Formula	Symmetry	Method	Result
SbSO	I4/mmm	PET-MAD-S 1.6 (machine-learned potential)	cell volume V (12 atoms) 209.7 Å³; volume per atom 17.47 Å³
Si6Ta2Zr	C222, no. 21	MACE-MPA-0 (machine-learned potential)	volume of the conventional unit cell (18 atoms) 270.2 Å³
B4HfMo	Immm, no. 71	r²SCAN+D3(BJ)-ATM+SOC	conventional cell volume (Z = 2) 110.3 Å³; volume per atom 9.190 Å³
α-lead tin tetrafluoride	P4/nmm, no. 129	r²SCAN+rVV10	unit-cell volume 187.4 Å³; number of formula units Z 2
CuLaO3	R-3c, no. 167	r²SCAN+U	volume of the unit cell (hexagonal axes, 30 atoms) 345.9 Å³
B2Cu2S3Se	Pc, no. 7	r²SCAN	volume of the conventional unit cell 235.5 Å³; number of formula units Z 2
S4SnTi	I-4, no. 82	PBEsol	cell volume V 301.8 Å³; number of formula units Z 2
N2TiV	C2/m, no. 12	HSE06	cell volume V (Z = 2) 70.79 Å³
B2NbO8Ta	I-4m2, no. 119	PBE	conventional cell volume 217.8 Å³; number of formula units Z 2; volume per atom 9.074 Å³
LiIn5S4Se4	P-42m	OFR2	unit-cell volume (Z = 1) 364.7 Å³
In3Np	Pm-3m, no. 221	r²SCAN	conventional cell volume (4 atoms) 99.76 Å³; volume per atom 24.94 Å³
Hf2Cr3B6	Cmmm	PBE	cell volume (22 atoms) 221.3 Å³